DFT results

We ran r²SCAN on FeSeS in Pmn2_1 and found that its Cv (T = 50 K) is 6.0 J/(mol K), its Cv (T = 100 K) is 27.3 J/(mol K), its Cv (T = 200 K) is 54.9 J/(mol K), its Cv (T = 298 K) is 64.8 J/(mol K), its Cv (T = 600 K) is 72.0 J/(mol K) and its Cv (T = 1000 K) is 73.8 J/(mol K).